First-principles data

rhombohedral MgMn3Na2O8 (space group No. 166); PBE; unit-cell volume (hexagonal axes) 470.9 Å³; number of atoms in the cell 42
cubic silver iodide (space group No. 225); LDA; unit-cell volume 211.2 Å³; number of formula units Z 4